Computed values

Li2MnP4O12 (space group Pnma, orthorhombic) was studied in r²SCAN+U, where its cell volume V equals 886.9 Å³, its number of atoms in the cell equals 76 and its volume per atom equals 11.67 Å³.